Simulation summary

When Na2ZnTiO4 (space group P2/c) is calculated with r2SCAN meta-GGA, the V/N is 10.6 Å³/atom.

We ran DFT (PBEsol) on YZnPb (space group F-43m) and found that its V/N is 24.4 Å³/atom.

When Ca2MgTl3 (space group P-3m1, trigonal) is calculated with r2SCAN meta-GGA, the V/N is 27.0 Å³/atom.

When HoZnBiO (space group P4/nmm) is calculated with r2SCAN meta-GGA, the V/N is 20.1 Å³/atom.

When NaRhAs (space group Cmcm) is calculated with r2SCAN meta-GGA, the V/N is 18.8 Å³/atom.

When YRhP (space group P63/mmc, hexagonal) is calculated with r2SCAN meta-GGA, the V/N is 18.6 Å³/atom.

When MnVO3 (space group Cmcm, orthorhombic) is calculated with PBE+U, the V/N is 15.4 Å³/atom.

When TaNb2C3 (space group P-3m1, trigonal) is calculated with DFT (PBE), the V/N is 11.4 Å³/atom.

We ran PET-OMAD-S (machine-learned potential) on chalcopyrite copper aluminum telluride and found that its V/N is 27.0 Å³/atom.

When WNbCSi (space group P3m1) is calculated with DFT (PBE), the V/N is 13.3 Å³/atom.

We ran DFT (PBEsol) on Ti2B3 (space group Cmcm) and found that its V/N is 9.2 Å³/atom.

When SrPd2As2 (space group P4/mmm) is calculated with r²SCAN+rVV10, the V/N is 19.9 Å³/atom.